compound; space group; system; method; frequency below which heat is carried in 100 nm grains (50%) [cm-1]; frequency below which heat is carried in 100 nm grains (90%) [cm-1]
CsSnS₃; P-1; temp. 300 K; r2SCAN+rVV10; 34; 217
SrTaO₃; Pnma; temp. 300 K; DFT-r2SCAN; 140; 376